formula & space group & case & functional & V/N [A^3/atom] \\
\hline
eta-Zr4Ru2N & - & - & r2SCAN & 16.9 \\
TiRhPt & P63/mmc & - & HSE12s & 14.5 \\
Cs2BaP2O6 & R-3m & - & r2SCAN & 19.2 \\
Ni2Cu2Al3 & I4mm & -2.4% biaxial strain in the (001) plane & HSE06 & 12.0 \\
GaO & Imm2 & - & MACE-MPA-0 (machine-learned potential) & 15.9 \\
SrAg2NpBr8 & P-1 & - & r2SCAN+U & 34.1 \\
TaGa2Ge2 & Pmma & - & r2SCAN & 17.8 \\
GaAlAsSb & Pmc21 & -0.5% biaxial strain in the (100) plane & r2SCAN & 25.7 \\